{"compound": "SrMgNi", "space_group": "Immm", "method": "r²SCAN", "states at the Fermi level per eV per atom of its element (Sr 4d)": 0.44, "states at the Fermi level per eV per atom of its element (Ni 3d)": 0.29}
{"compound": "Ti5ZnAl2", "space_group": "I4/mmm", "method": "r²SCAN", "remark": "metallic, and in good metals electrons carry most of the heat", "bulk over shear modulus": 1.60, "longitudinal sound speed [km/s]": 6.00, "transverse sound speed [km/s]": 3.51, "mean sound speed [km/s]": 3.89, "Debye temperature [K]": 459, "minimum lattice thermal conductivity [W/(m K)]": 1.1}
{"compound": "GaGeP", "space_group": "P3m1", "method": "LDA", "volume [Å³ per atom]": 20.4}
{"compound": "C28H18Eu2N4O16S2", "space_group": "P-1", "method": "r2SCAN+rVV10", "nearest neighbours (O–S) [Å]": 1.45, "nearest neighbours (Eu–O) [Å]": 2.32}
{"compound": "Ba2HfGeO6", "space_group": "P4/mmm", "method": "MS1", "volume [Å³ per atom]": 13.2}
{"compound": "BaMgSiO4", "space_group": "P63", "method": "r²SCAN", "remark": "signs depend on the cell's orientation", "second-harmonic coefficient (d33) [pm/V]": 1.31, "second-harmonic coefficient (d31) [pm/V]": -0.76}
{"compound": "Sr2Sb2O5", "space_group": "Pnma", "system": "T/K = 300", "method": "r²SCAN", "frequency below which heat is carried (50%) [cm-1]": 40, "frequency below which heat is carried (90%) [cm-1]": 118}
{"compound": "ScPd2Ga4", "space_group": "R-3m", "method": "r²SCAN", "density [g/cm³]": 7.643, "mean distance to the nearest neighbour [Å]": 2.587, "lattice constant a [Å]": 4.342, "lattice constant c [Å]": 21.42, "mean distance from the Pd site to its 11 nearest neighbours [Å]": 2.781}
{"compound": "AgAu6Al2", "space_group": "C2/m", "method": "r²SCAN", "plasma frequency [eV]": 6.22, "rms Fermi velocity [×10⁵ m/s]": 10.0, "resistivity times mean free path [×10⁻¹⁶ Ω m²]": 13.3, "lowest plasma frequency [eV]": 5.71, "highest plasma frequency [eV]": 6.82, "resistivity times mean free path along best axis [×10⁻¹⁶ Ω m²]": 11.1}
{"compound": "Ti3PdC", "space_group": "Cmcm", "method": "r²SCAN", "remark": "metallic, and in good metals electrons carry most of the heat", "bulk over shear modulus": 2.44, "longitudinal sound speed [km/s]": 6.50, "transverse sound speed [km/s]": 3.34, "mean sound speed [km/s]": 3.75, "Debye temperature [K]": 461, "minimum lattice thermal conductivity [W/(m K)]": 1.3}
{"compound": "BaVOF4", "space_group": "Pca21", "method": "r2SCAN+U", "energy above hull [meV/atom]": 0.0, "density [g/cm³]": 4.81}
{"compound": "Gd3NbO7", "space_group": "P-1", "method": "r²SCAN", "highest phonon frequency [cm-1]": 850, "mean phonon frequency [cm-1]": 315, "Debye temperature of the mean phonon frequency [K]": 604, "widest phonon gap [cm-1]": 13, "zero point energy [meV/atom]": 58.5, "isochoric specific heat at 298 K [J/(g K)]": 0.326}